Calculated properties

Na2NiP2 (space group Cmcm) by r²SCAN -> unit cell volume 384.6 Å³, number of formula units Z 4
WTi3Si4 (space group #25) by PET-MAD-S 1.6 (machine-learned potential) -> conventional cell volume (Z = 1) 117.1 Å³
Li2Cd2PAs (space group #160) by LDA -> unit cell volume (hexagonal axes) 338.4 Å³, number of formula units Z 3, volume per atom 18.80 Å³
Mg4As2Se (space group #123) by MACE-MPA-0 (machine-learned potential) -> cell volume V (7 atoms) 162.1 Å³
Sc5In2N7 (space group #12) by GGA-PBEsol -> conventional cell volume (28 atoms) 324.7 Å³, volume per atom 11.60 Å³
Zr3SnSi4S2O14 (space group #6) by GGA-PBE -> volume of the conventional unit cell 309.9 Å³, number of formula units Z 1
Fe2CrCSn (space group P4/mmm) by PET-OMat-S (machine-learned potential) -> unit cell volume 58.92 Å³, number of atoms in the cell 5
NbMoAs2 (space group #156) by r²SCAN -> unit cell volume 134.9 Å³, number of formula units Z 2
Sr2BiAlS5 (space group #36) by r²SCAN -> unit cell volume 886.3 Å³, number of formula units Z 4
NiAl (space group C2/m) by LDA -> unit cell volume (12 atoms) 141.6 Å³, volume per atom 11.80 Å³
YNi3AlTl (space group #74) by GGA-PBEsol -> cell volume (24 atoms) 381.5 Å³
Ru2GeSi (space group #4) by GGA-PBEsol -> unit cell volume 108.0 Å³, number of formula units Z 2
Sc3La (space group #225) by PET-MAD-S 1.6 (machine-learned potential) -> unit cell volume 438.8 Å³, number of formula units Z 4, volume per atom 27.43 Å³
Mn2CuIn3 (space group #123) by GGA-PBEsol -> volume of the unit cell 99.05 Å³, number of formula units Z 1
BaCaSr4In2O2 (space group #139) by LDA -> volume of the conventional unit cell (20 atoms) 518.5 Å³
Ba2CaO3 (space group #71) by BEEF-vdW -> unit-cell volume 232.6 Å³, number of formula units Z 2, volume per atom 19.39 Å³